Br1 I1 Pb1 (Pnma, #62) by r2SCAN => unit cell volume (12 atoms) 431.6 Å³
Sn1 Ta2 Te4 (Imm2, #44) by r2SCAN => unit cell volume (Z = 2) 404.1 Å³, volume per atom 28.86 Å³
O8 Se2 Si1 (C2/c, #15) by r²SCAN+rVV10 => conventional cell volume (Z = 4) 569.8 Å³, volume per atom 12.95 Å³
As1 Re1 Te1 (Pmn21, #31) by r2SCAN => conventional cell volume (6 atoms) 120.4 Å³
As3 Sc3 Sr1 (P63/mmc, #194) by r2SCAN => unit cell volume 380.8 Å³, number of formula units Z 2
Al8 Ni1 Pt3 (Pm-3m, #221) by PBEsol => volume of the unit cell (Z = 1) 198.4 Å³
Cs3PrY2Se6 (C2/m) by r²SCAN+rVV10 => cell volume (24 atoms) 789.6 Å³, volume per atom 32.90 Å³
Cu2 F3 (R-3c, #167) by WC => cell volume V (hexagonal axes, Z = 6) 347.8 Å³, volume per atom 11.59 Å³